Simulation summary

| crystal | space group | system | theory | result | experiment |
|---|---|---|---|---|---|
| SrMg3Cu | P21/m | (110) surface, 8.1 Å film | DFT (r2SCAN) | γ_surf 0.71 J m⁻² | - |
| Mg2SeTe | I-42d | -0.75% biaxial strain in the (100) plane | PET-OMat-S (machine-learned potential) | average volume per atom 30.4 Å3/atom | - |
| tetragonal PdCaSi3 | I4mm | - | DFT (r2SCAN) | plasma frequency 5.07 eV; square root of the mean-square Fermi velocity 7.76 ×10⁵ m/s; ρ0λ product 15.7 ×10⁻¹⁶ Ω m²; minimum unscreened plasma frequency 4.10 eV; ħω_p (max) 5.49 eV; resistivity × MFP along the best axis 14.0 ×10⁻¹⁶ Ω m² | - |
| Rb4U3PuO12 | I4/mmm | - | r2SCAN+U | net spin moment 0.00 μB per atom | - |
| triclinic W2Bi3SbO12 | P1 | - | DFT (r2SCAN) | highest longitudinal piezoelectric constant e 5.01 C/m²; highest longitudinal piezoelectric charge constant d 71.3 pC/N; largest shear component of the piezoelectric strain tensor 139 pC/N; absolute value of the hydrostatic piezoelectric modulus dh 38.5 pC/N; piezoelectric voltage constant g33 maximized over crystal orientation 96.3 mV m/N; max. thickness-mode k² 38.2 % | - |
| P-62m TaN(11-20) on Pm-3m BaZrO3(100) | - | - | r2SCAN+rVV10 | shortest distance across the interface 1.85 Å | - |
| monoclinic C12H22F3OP | Cc | - | r2SCAN+rVV10 | conduction-band density-of-states effective mass 11 m0; electron effective density of states (Nc) at room temperature 9.7e+20 cm⁻³; energy difference between the first and second conduction bands 0.00 eV; hole effective mass mh* 19 m0; valence-band density-of-states effective mass 14 m0; effective density of states in the valence band at room temperature 1.3e+21 cm⁻³ | - |
| MAX-phase GaMn2C | - | - | DFT (r2SCAN) | shear modulus μ 97.0 GPa; elastic modulus 243 GPa; Poisson ratio 0.25; ρ 7.05 g/cc; B 164 GPa; universal anisotropy index A^U 0.06 | density = 6.96 g/cm³ (theoretical density from lattice parameters) |